Sc8ZrN6 (space group No. 148) (at 3 GPa) was studied in r2SCAN+SOC, where its density of states within about 0.4 eV of the Fermi level equals 0.352 states/eV per atom.

Within r2SCAN+rVV10, Tl3BeCl5 (space group No. 140) is found to have an electron density of states mass of 1.1 m_e, an effective density of conduction states at 300 K of 2.9e+19 per cm³, a distance to the next conduction band of 0.29 eV, a hole mass of 1.9 m_e, a hole density of states mass of 7.6 m_e and an effective density of valence states at 300 K of 5.3e+20 per cm³.

Zr6MnBi2 (space group P-62m) was studied in r2SCAN, where its largest spin moment within a sphere equals 3.02 μB.

Within r2SCAN with hybrid band edges, an amorphous Ta0.9Sr0.1O1.71N0.43/indium phosphide gate stack (remark: a learned potential made the glass; this method failed its lab check) is found to have an electron barrier of 1.548 eV and a hole barrier of 1.48 eV.

Within r2SCAN with HSE06 band edges, Mn on Ga's site in wurtzite GaN (space group P63mc) is found to have a unpaired electrons (charge +2) of 2, a unpaired electrons (charge +1) of 3, a unpaired electrons (charge 0) of 4 and a unpaired electrons (charge -1) of 5.

TlYSe2 (space group R-3m) was studied in r2SCAN+rVV10, where its nearest neighbours (Y–Se) equals 2.87 Å and its nearest neighbours (Tl–Se) equals 3.29 Å.

high-temperature LaIr2Si2 was studied in r2SCAN, where its mean Bader basin volume (La) equals 19.2 Å³, its mean Bader basin volume (Ir) equals 22.8 Å³ and its mean Bader basin volume (Si) equals 11.6 Å³.

Within r2SCAN shifted to the HSE06 gap, Rb2PdPoO6 (space group P-3m1) is found to have a refractive index at long wavelengths of 2.05, an electronic permittivity of 4.22, a refractive index at 589 nm of 2.16, a birefringence at long wavelengths of 0.444, a birefringence at 589 nm of 0.527 and a Abbe number of 13.

KNaZn2Sb2 (space group No. 164) was studied in BLYP, where its calculated smallest direct gap equals 0.495 eV.

Within PET-OMAD-S (machine-learned potential), Cs2NbI6 (space group Fm-3m) (-1.2% biaxial strain in the (110) plane) is found to have a volume of 39.5 Å³ per atom.

Within r2SCAN, La2Ir2CuSi3 (space group No. 38) is found to have a bulk modulus of 131 GPa.

A free-standing 2D crystal of ordered Hf0.75Ti0.25Te2 (space group No. 166) (1 layer) was studied in rev-vdW-DF2 (remark: doubtful), where its density of states within about 0.2 eV of the Fermi level equals 0.254 states/eV per atom.